DFT results

| formula | symmetry | method | result |
|---|---|---|---|
| Cu2GaS4Zn | I-42m | r2SCAN | states at the Fermi level 0.64 per eV per atom |
| Cs2NaP2Sc | Ibam | r²SCAN+rVV10 shifted to the HSE06 gap | refractive index at long wavelengths 2.41; electronic permittivity 5.82; refractive index at 589 nm 2.75; birefringence at long wavelengths 0.170; birefringence at 589 nm 0.399; onset of direct absorption at 1 per μm 2.34 eV |
| Al8AsP7 | P3m1 | r2SCAN | lowest optical phonon at the zone centre (negative if imaginary) 47.22 cm⁻¹; mean lattice thermal conductivity at 300 K 57.15 W/(m K); lattice thermal conductivity across the c axis at 300 K 69.67 W/(m K); lattice thermal conductivity along the c axis at 300 K 32.13 W/(m K); mean lattice thermal conductivity at 300 K with a single isotope of each element 57.15 W/(m K) |
| MgSb3Zr5 | P63/mcm | r2SCAN | absorption of a small sphere in water (400 to 700 nm) 16 μm²/μm³; absorption of a small sphere in water (700 to 1350 nm) 4.9 μm²/μm³ |